Crystal  Space group  Functional  Result
tetragonal ScTaO4  I-4m2, tetragonal  MACE-MPA-0 (machine-learned potential)  volume of the conventional unit cell (12 atoms) 162.2 Å³
orthorhombic W2Mo3  Fmmm, orthorhombic  DFT (PBE)  unit cell volume 320.5 Å³; number of formula units Z 4; volume per atom 16.02 Å³
orthorhombic La2Rh5PdB4  Pmmm, orthorhombic  r2SCAN meta-GGA  volume of the unit cell 165.4 Å³; number of formula units Z 1
orthorhombic Zr4PdAu  Cmmm, orthorhombic  r2SCAN meta-GGA  unit cell volume (12 atoms) 247.4 Å³; volume per atom 20.62 Å³
tetragonal Pb3AsClBr2  P4/mmm, tetragonal  r2SCAN meta-GGA  unit cell volume 229.1 Å³; number of formula units Z 1
chalcopyrite AgInTe2  -  HSE06 hybrid DFT  unit cell volume 547.0 Å³; number of atoms in the cell 16
cubic ZnAg2Sn  Fm-3m, cubic  DFT (PBEsol)  unit-cell volume 291.3 Å³; number of atoms in the cell 16; volume per atom 18.21 Å³
Cu3Zn2Ga  Pmma  r2SCAN meta-GGA  unit-cell volume (12 atoms) 152.3 Å³; volume per atom 12.69 Å³